{"formula": "PdSO4", "sg": "No. 15", "xc": "DFT-r2SCAN", "relative change in cell parameter a (%) for a relative volume change of 1%": -0.48, "Δb/b (%) per 1% ΔV/V": 1.75, "percent change in lattice parameter c per 1% change in volume": -0.15}
{"formula": "TmAsS", "sg": "No. 62", "xc": "DFT-r2SCAN", "relative change in cell parameter a (%) for a relative volume change of 1%": 0.37, "Δb/b (%) per 1% ΔV/V": 0.29, "percent change in lattice parameter c per 1% change in volume": 0.33}
{"formula": "LaRhIn", "sg": "No. 189", "xc": "DFT-r2SCAN", "relative change in cell parameter a (%) for a relative volume change of 1%": 0.37, "percent change in lattice parameter c per 1% change in volume": 0.26}
{"formula": "Cd2OSe", "sg": "I-42d", "xc": "DFT-r2SCAN", "relative change in cell parameter a (%) for a relative volume change of 1%": 0.34, "percent change in lattice parameter c per 1% change in volume": 0.32}